1. tetragonal P [I4/mmm]: DFT-LDA density of electronic states g(E) within roughly 0.2 eV on either side of the Fermi level 0.561 states/eV per atom
2. orthorhombic InPt<sub>2</sub>Zn [Pmm2]: BEEF-vdW lowest zone-centre optic mode frequency (negative when imaginary) 33.71 cm⁻¹
3. SrGa2Te2Se2 [Cccm]: HSEsol computed direct gap E<sub>g</sub>^dir 1.85 eV, mass per unit volume 5.16 g/cc, energy above the convex hull of competing phases 19 meV atom⁻¹
4. hexagonal CsSSeY [P6<sub>3</sub>mc]: r2SCAN+rVV10 average QTAIM atomic volume of Cs 35.7 Å³, average QTAIM atomic volume of Y 15.1 Å³, average QTAIM atomic volume of Se 36.6 Å³, average QTAIM atomic volume of S 33.4 Å³